Computed values

- ordered Sc0.25Ga0.75N (space group Cm, #8), substitutional C impurity at the N site, 2a site (0.31, 0, 0.3), most favorable growth conditions for the defect: r2SCAN with HSE06 band edges defect formation energy at the valence band maximum (q = +2) 1.00 eV, defect formation energy at the valence band maximum (q = +1) 1.62 eV, defect formation energy at the valence band maximum (q = 0) 2.28 eV, defect formation energy at the valence band maximum (q = -1) 3.45 eV
- Ba6Te3SeS2 (space group C2/m, #12), S vacancy, growth conditions giving the lowest defect formation energy: r2SCAN+rVV10 with HSE06 band edges (remark: further charges may be stable) defect formation energy at the valence band maximum (q = +2) -3.04 eV, defect formation energy at the valence band maximum (q = +1) -1.99 eV, defect formation energy at the valence band maximum (q = 0) 0.27 eV
- Ca4MgSi2N6 (space group Fddd), Si vacancy, in the growth that favours it most: r2SCAN with HSE06 band edges defect formation energy at the valence band maximum (q = -4) 12.58 eV
- zircon-type scandium phosphate (space group I41/amd, #141), substitutional C impurity at the O site, growth conditions giving the lowest defect formation energy: r2SCAN with HSE06 band edges (remark: further charges may be stable) defect formation energy at the valence band maximum (q = +4) -3.48 eV, defect formation energy at the valence band maximum (q = +1) 2.07 eV, defect formation energy at the valence band maximum (q = 0) 4.64 eV, defect formation energy at the valence band maximum (q = -1) 8.30 eV
- Na2CaZrSi2O7F2 (space group P21/c, #14), interstitial H, growth conditions giving the lowest defect formation energy: r2SCAN with HSE06 band edges defect formation energy at the valence band maximum (q = +1) -2.53 eV, defect formation energy at the valence band maximum (q = -1) 6.49 eV
- Cu2AlBS4 (space group I-4, #82), Al antisite on the B site, growth conditions giving the lowest defect formation energy: r2SCAN with HSE06 band edges defect formation energy at the valence band maximum (q = 0) 0.30 eV, defect formation energy at the valence band maximum (q = -1) 3.82 eV, defect formation energy at the valence band maximum (q = -2) 6.92 eV
- Cs3Pr2PmS6 (space group C2/m, #12), substitutional Mn impurity at the Pm site, growth conditions giving the lowest defect formation energy: r2SCAN+rVV10 with HSE06 band edges defect formation energy at the valence band maximum (q = 0) 1.45 eV, defect formation energy at the valence band maximum (q = -1) 2.81 eV
- Hg2CdSe3 (space group Cc, #9), Hg vacancy, 4a site (0.0, 0.08, 0.0), most favorable growth conditions for the defect: r2SCAN+rVV10 with HSE06 band edges (remark: further charges may be stable) defect formation energy at the valence band maximum (q = +2) 1.25 eV, defect formation energy at the valence band maximum (q = 0) 1.53 eV, defect formation energy at the valence band maximum (q = -2) 2.06 eV
- rutile titanium dioxide (space group P42/mnm, #136), substitutional B impurity at the Ti site, growth conditions giving the lowest defect formation energy: r2SCAN with HSE06 band edges (remark: further charges may be stable) defect formation energy at the valence band maximum (q = +3) 0.09 eV, defect formation energy at the valence band maximum (q = +2) 0.90 eV, defect formation energy at the valence band maximum (q = +1) 2.46 eV, defect formation energy at the valence band maximum (q = -1) 3.09 eV
- Lu3Ga5O12 garnet, substitutional Mg impurity at the Ga site, 16a site (0, 0, 0), most favorable growth conditions for the defect: r2SCAN with HSE06 band edges (remark: further charges may be stable) defect formation energy at the valence band maximum (q = +1) 2.57 eV, defect formation energy at the valence band maximum (q = 0) 1.76 eV, defect formation energy at the valence band maximum (q = -1) 2.79 eV
- tungstenite (tungsten disulfide) (space group P63/mmc, #194), S vacancy, growth conditions giving the lowest defect formation energy: r2SCAN+rVV10 with HSE06 band edges defect formation energy at the valence band maximum (q = 0) 1.87 eV, defect formation energy at the valence band maximum (q = -1) 3.03 eV, defect formation energy at the valence band maximum (q = -2) 4.80 eV
- tungsten trioxide (WO3) (space group Pbcn, #60), substitutional F impurity at the O site, Wyckoff position 8d at (0.22, 0.49, 0.01), chemical potential limit that minimizes the defect formation energy: r2SCAN with HSE06 band edges (remark: further charges may be stable; Its formation energy is below zero at every Fermi level, so either the crystal takes up this defect in bulk, or a competing phase that would limit it isn't listed) defect formation energy at the valence band maximum (q = +1) -2.87 eV
- Bi3TaO7 (space group P-1), O vacancy, site 2i at 0.47 0.38 0.69, in the growth that favours it most: r2SCAN with HSE06 band edges defect formation energy at the valence band maximum (q = +2) -3.09 eV, defect formation energy at the valence band maximum (q = +1) -0.61 eV, defect formation energy at the valence band maximum (q = 0) 1.44 eV, defect formation energy at the valence band maximum (q = -1) 4.24 eV, defect formation energy at the valence band maximum (q = -2) 7.04 eV
- orthorhombic tin selenide (space group Pnma, #62), Sn vacancy, growth conditions giving the lowest defect formation energy: r2SCAN+rVV10 with HSE06 band edges defect formation energy at the valence band maximum (q = +2) 1.70 eV, defect formation energy at the valence band maximum (q = 0) 1.56 eV, defect formation energy at the valence band maximum (q = -1) 1.57 eV, defect formation energy at the valence band maximum (q = -2) 1.59 eV
- BaSr2GaO4F (space group I4/mcm, #140), substitutional Cl impurity at the O site, growth conditions giving the lowest defect formation energy: r2SCAN with HSE06 band edges defect formation energy at the valence band maximum (q = -1) 8.74 eV
- Ba3SnP3 (space group P21/c, #14), substitutional O impurity at the P site, at (0.34, 0.03, 0.08), Wyckoff 4e, for the growth condition that minimizes the defect's E_f: r2SCAN+rVV10 with HSE06 band edges defect formation energy at the valence band maximum (q = +1) 1.01 eV, defect formation energy at the valence band maximum (q = -1) 2.19 eV